[DFT-r2SCAN] CaY3ScSi3 in P-6c2: unit cell volume = 381.9 Å³, number of atoms in the cell = 16, volume per atom = 23.87 Å³
[DFT-r2SCAN] C1 Se1 Y4 in No. 15: unit cell volume = 618.2 Å³, number of formula units Z = 4